compound	theory	result
I41md NbP(001) on Fm-3m CaO(100)	r2SCAN+rVV10	shortest interfacial contact distance 2.20 Å
tetragonal ZrO<sub>2</sub> (001) covered by cubic LuMg (100)	r2SCAN+rVV10	shortest interfacial contact distance 2.21 Å; interfacial dipole shift -0.86 eV
orthorhombic AlGaN<sub>2</sub> (010) [wurtzite (10-10)] covered by Chevrel-phase Mo<sub>3</sub>Te<sub>4</sub> (10-11)	r2SCAN+rVV10	shortest interfacial contact distance 2.65 Å; interfacial dipole shift -0.141 eV
chalcopyrite MgGeAs<sub>2</sub> (100) covered by tetragonal CdSnP<sub>2</sub> (100), fit 2	r2SCAN+rVV10	shortest interfacial contact distance 2.36 Å
cubic InSb (110) covered by orthorhombic SrHfO<sub>3</sub> (001)	r2SCAN+rVV10	shortest interfacial contact distance 2.16 Å
F-43m BN(110) on P3121 GeO2(10-11)	r2SCAN+rVV10	shortest interfacial contact distance 1.43 Å
orthorhombic Zn<sub>2</sub>SnO<sub>4</sub> (001) [spinel (100)] covered by cubic LuS (100)	r2SCAN+rVV10	shortest interfacial contact distance 2.03 Å; interfacial dipole shift -1.04 eV
R32 Ni3S2(10-11) on P63/mmc CuScO2(11-20)	r2SCAN+rVV10	shortest interfacial contact distance 1.99 Å; interfacial dipole shift 0.938 eV
hexagonal MoTe<sub>2</sub> (0001) covered by hexagonal C (0001)	r2SCAN+rVV10	shortest interfacial contact distance 3.67 Å; interfacial dipole shift -0.317 eV
orthorhombic GeS (100) covered by cubic YB<sub>6</sub> (111)	r2SCAN+rVV10	shortest interfacial contact distance 2.14 Å; interfacial dipole shift 0.06 eV
monoclinic VS<sub>4</sub> (11-1) covered by orthorhombic ScGe<sub>2</sub> (010)	r2SCAN+rVV10	shortest interfacial contact distance 2.37 Å; interfacial dipole shift -1.62 eV
cubic GaN (100) covered by cubic TiW (100) [bcc (100)], fit 2	r2SCAN+rVV10	shortest interfacial contact distance 2.04 Å; interfacial dipole shift -3.10 eV
P6222 TaGe2(10-10) on I41md NbP(001)	r2SCAN+rVV10	shortest interfacial contact distance 2.54 Å
I4/mmm VNi3(101) on F-43m GaP(110)	r2SCAN+rVV10	shortest interfacial contact distance 2.26 Å; interfacial dipole shift -0.20 eV
tetragonal Sm<sub>2</sub>O<sub>2</sub>Te (103) covered by bcc Mo (110)	r2SCAN+rVV10	shortest interfacial contact distance 2.07 Å; interfacial dipole shift 1.64 eV
P63/mmc TaS2(0001) on Fm-3m LiI(110), fit 3	r2SCAN+rVV10	shortest interfacial contact distance 3.22 Å; interfacial dipole shift 0.240 eV